Simulation summary

NdIrH6 (R-3m) by DFT-r2SCAN (remark: 4f levels left out) => energy above hull 0.0 meV/atom, density 7.91 g/cm³, formation energy with spin-orbit coupling -0.550 eV/atom
GeO5RbSb (#33) by DFT-r2SCAN => energy above hull 0.0 meV/atom, cohesive energy 4.51 eV/atom, density 4.89 g/cm³, formation energy with spin-orbit coupling -1.829 eV/atom